Calculated properties

Task: estimate the PET-MAD-S 1.6 (machine-learned potential) result for Nb4AsP3 (C2, monoclinic).
Answer: unit-cell volume 262.1 Å³ and number of formula units Z 2

Task: estimate the r²SCAN result for YCoIrB2 (I-4m2, tetragonal).
Answer: volume of the conventional unit cell 129.8 Å³ and number of atoms in the cell 10

Task: estimate the MACE-MPA-0 (machine-learned potential) result for Cr3FeS4 (I-42m, tetragonal).
Answer: volume of the conventional unit cell 296.4 Å³ and number of atoms in the cell 16

Task: estimate the r²SCAN+SOC result for YRuAl (P-6m2, hexagonal).
Answer: conventional cell volume 59.17 Å³ and number of atoms in the cell 3

Task: estimate the HSE result for ZrRuIrAl (Imm2, orthorhombic).
Answer: volume of the unit cell (Z = 2) 122.6 Å³

Task: estimate the r²SCAN result for Y3NbRu4 (P4/mmm, tetragonal).
Answer: volume of the unit cell 148.1 Å³ and number of formula units Z 1

Task: estimate the HSE result for MgTaIr2 (Fm-3m, cubic).
Answer: cell volume V (Z = 4) 245.8 Å³

Task: estimate the r²SCAN result for ScRu3Al2 (Cmmm, orthorhombic).
Answer: cell volume 171.7 Å³ and number of atoms in the cell 12

Q: What does r²SCAN give for Zn2PbS3 (P-3m1, trigonal)?
A: The volume of the conventional unit cell (6 atoms) is 115.6 Å³.

Q: What does PET-OMAD-S (machine-learned potential) give for tetragonal Pt2Si (remark: doubtful)?
A: The unit cell volume (Z = 2) is 91.40 Å³ and the volume per atom is 15.23 Å³.

Task: estimate the r²SCAN result for InNbW3Se8 (P63/mmc, hexagonal).
Answer: volume of the conventional unit cell (Z = 2) 656.5 Å³ and volume per atom 25.25 Å³

Q: What does r²SCAN+SOC give for W4Ag (I4/mmm, tetragonal)?
A: The unit cell volume (10 atoms) is 162.6 Å³ and the volume per atom is 16.26 Å³.